First-principles data

HSE06 hybrid DFT gives Fe2Sr3O5Br2 (I4/mmm) a computed smallest direct band-gap energy E_g,dir of 3.70 eV.
r2SCAN+rVV10 gives TiAuCsSe3 (C2/m) a mean Bader atomic volume of cesium of 39.7 Å³, a mean Bader atomic volume of gold of 27.5 Å³, a mean Bader atomic volume of titanium of 10.4 Å³ and a mean Bader atomic volume of selenium of 36.2 Å³.
r2SCAN meta-GGA gives BaCuAl (Pnma) a spectral width of the indefinite-permittivity range of 0.00 eV and a ⟨ε_2^inter⟩ (800–2500 nm) of 34.
r2SCAN meta-GGA gives GaRh3O6 (P2/m) a magnetic moment per atom of 0.00 Bohr magnetons per atom.
r2SCAN meta-GGA gives Al3VHf2 (R-3m) a bulk modulus K of 128 GPa.
r2SCAN+rVV10 gives a CuAu3(110)/copper gallium diselenide (110) junction (remark: this method failed a lab check: work of separation) an interface separation energy of 1.34 J/m².
r2SCAN meta-GGA predicts that RhNaF5 (C2/c) has a T_CW of -7.5 K.
r2SCAN+rVV10 shifted to the HSE06 gap gives InSiS3 (P-31m) a n_o(589 nm) of 2.79 and a refractive index along the c axis at 589 nm of 2.55.
r2SCAN+rVV10 predicts that ZnSrCl4 (I41/a) has a stiffness matrix element C16 of 4.4 GPa.
r2SCAN meta-GGA gives a scandium dopant on an iron site in alpha-FeSi2 (12.5% Sc) (remark: doubtful) an average DOS within approximately ±0.4 eV of the Fermi level of 0.314 states/eV per atom, a spin polarisation near the Fermi level of 17.31 %, a net spin magnetization integrated over the cell of 4.24 μ_B and a largest on-site spin moment of 1.108 μ_B.
r2SCAN with HSE06 band edges gives an aluminum dopant on a hafnium site in BaHfB2O6 (R-3c) (remark: further charges may be stable) a (0/−) defect level above the top of the valence band of 1.51 eV and a (0/−) defect level below the bottom of the conduction band of 5.08 eV.
HSE06 + SOC gives hole carriers in Be3ZnTe4 (P-43m) a maximum S²σ/τ at 300 K of 5.7 ×10¹⁰ W/(m K² s), a maximum S²σ/τ at 600 K of 16 ×10¹⁰ W/(m K² s) and a maximum S²σ/τ at 900 K of 31 ×10¹⁰ W/(m K² s).